With r2SCAN shifted to the HSE06 gap, we obtain for LaGeBO5 [P31] an onset of direct absorption at 1 per μm of 6.57 eV, a theoretical onset above band gap of 0.48 eV, an onset of direct absorption at 10 per μm of 7.09 eV, a direct absorption at 589 nm of 0.00 per μm and an efficiency of an ideal solar cell 0.5 μm thick by direct absorption of 0.0 %.

With r2SCAN shifted to the HSE06 gap, we obtain for LiPbBiF$_{8}$ [I$\bar{4}$] an onset of direct absorption at 1 per μm of 4.07 eV, a theoretical onset above band gap of 0.00 eV, an onset of direct absorption at 10 per μm of 4.16 eV, a direct absorption at 589 nm of 0.00 per μm and an efficiency of an ideal solar cell 0.5 μm thick by direct absorption of 0.0 %.